Calculated properties

We ran DFT-r2SCAN on Sr24Hf5ZrO36 in P-3 and found that its volume of the unit cell is 1035 Å³ and its number of formula units Z is 1. We ran mBEEF on TiCo4Ga intermetallic in F-43m, no. 216 (remark: doubtful) and found that its conventional cell volume is 288.7 Å³, its number of formula units Z is 4 and its volume per atom is 12.03 Å³. We ran DFT-HSE06 on LaGaO3 in Imma and found that its unit-cell volume (20 atoms) is 235.6 Å³. We ran DFT (LDA) on AgTeF6 in Fm-3m, no. 225 and found that its cell volume (32 atoms) is 603.9 Å³. We ran rev-vdW-DF2 on β-ZrNI and found that its volume of the conventional unit cell (hexagonal axes) is 378.4 Å³, its number of formula units Z is 6 and its volume per atom is 21.02 Å³. We ran DFT-r2SCAN on Mg3Zn4Cd2Se9 in Cm and found that its unit cell volume is 904.6 Å³, its number of atoms in the cell is 36 and its volume per atom is 25.13 Å³. When Bi2Ca5OSe in P4/mmm, no. 123 is calculated with DFT-r2SCAN, the volume of the unit cell is 243.0 Å³ and the number of atoms in the cell is 9. We ran DFT-r2SCAN on scandium titanium silicide (ScTiSi) in P4/nmm, no. 129 and found that its volume of the unit cell (6 atoms) is 109.3 Å³ and its volume per atom is 18.21 Å³. When thallium palladium mercury bromide (Tl2PdHgBr6) in C2/m, no. 12 is calculated with DFT-PBEsol, the volume of the conventional unit cell (Z = 2) is 623.8 Å³. We ran DFT-r2SCAN on YNiZn intermetallic in P63/mmc, no. 194 and found that its conventional cell volume is 109.9 Å³ and its number of formula units Z is 2. When scandium ruthenium germanide (Sc2RuGe2) in Immm, no. 71 is calculated with DFT-r2SCAN, the unit cell volume is 176.5 Å³, the number of formula units Z is 2 and the volume per atom is 17.65 Å³. We ran PET-OMat-S (machine-learned potential) on lead mercury sulfide (Pb3HgS4) in R-3m, no. 166 and found that its unit cell volume (hexagonal axes) is 615.1 Å³ and its number of atoms in the cell is 24. We ran DFT-PBE on calcium strontium titanium oxide (CaSrTi2O6) in Amm2, no. 38 and found that its cell volume is 244.8 Å³, its number of formula units Z is 2 and its volume per atom is 12.24 Å³. We ran vdW-DF on hcp In in P63/mmc and found that its unit-cell volume (2 atoms) is 63.66 Å³. We ran DFT-r2SCAN on skutterudite RhSb3 and found that its conventional cell volume (32 atoms) is 807.4 Å³. When yttrium scandium sulfide (YScS3) in Pnma, no. 62 is calculated with DFT-r2SCAN, the cell volume is 426.0 Å³ and the number of atoms in the cell is 20. We ran DFT-PBEsol on vanadium ruthenium oxide (VRuO4) in Cmmm, no. 65 and found that its unit cell volume (12 atoms) is 119.6 Å³. When potassium cerium copper sulfide (K2CeCu2S4) in C2/m, no. 12 is calculated with DFT-HSE06, the volume of the unit cell is 406.1 Å³ and the number of atoms in the cell is 18. When MgSiO3 in C2/m, no. 12 is calculated with PET-MAD-S 1.6 (machine-learned potential), the volume of the unit cell (Z = 4) is 199.2 Å³. When CuH2N in P-421m is calculated with rVV10, the unit-cell volume is 64.41 Å³, the number of formula units Z is 2 and the volume per atom is 8.051 Å³. When scandium carbide (ScC) in I4/mmm, no. 139 is calculated with DFT-r2SCAN, the unit-cell volume is 224.5 Å³ and the number of formula units Z is 8. When MnBr2 in C2/m is calculated with r²SCAN+U+rVV10, the unit cell volume is 478.3 Å³ and the number of formula units Z is 6. We ran DFT-HSE06 on zinc silicide (Zn2Si) in Immm, no. 71 and found that its unit cell volume is 93.57 Å³, its number of atoms in the cell is 6 and its volume per atom is 15.59 Å³. We ran rev-vdW-DF2 on scandium niobium selenide (Sc4Nb3Se) in Cmmm, no. 65 and found that its cell volume V (16 atoms) is 332.2 Å³. We ran DFT-PBEsol on calcium manganese tungsten oxide (CaMnWO6) in P312, no. 149 and found that its conventional cell volume is 109.8 Å³ and its number of atoms in the cell is 9. When potassium silver lead bromide (K2AgPbBr6) in P21/c, no. 14 is calculated with r²SCAN+rVV10, the conventional cell volume is 634.8 Å³ and the number of formula units Z is 2. We ran DFT-r2SCAN on niobium phosphide (NbP) in I41md, no. 109 and found that its cell volume V (8 atoms) is 128.9 Å³. We ran DFT-r2SCAN on PdFeCo6 intermetallic in Cmmm, no. 65 and found that its unit cell volume (Z = 2) is 185.0 Å³ and its volume per atom is 11.56 Å³. When Rb5Li8Mg6H8F17 in Cmmm is calculated with r²SCAN+rVV10, the unit cell volume (Z = 2) is 985.6 Å³ and the volume per atom is 11.20 Å³. We ran SevenNet-0 (machine-learned potential) on Y12InSn3 intermetallic in P4/mmm, no. 123 and found that its conventional cell volume (16 atoms) is 460.3 Å³ and its volume per atom is 28.77 Å³. We ran DFT-r2SCAN on lanthanum platinum arsenide (La2Pt8As) in Amm2, no. 38 and found that its cell volume V is 418.9 Å³, its number of atoms in the cell is 22 and its volume per atom is 19.04 Å³. We ran N12 on strontium copper germanide (SrCu2Ge) in R-3m, no. 166 and found that its conventional cell volume (hexagonal axes) is 238.3 Å³ and its number of formula units Z is 3.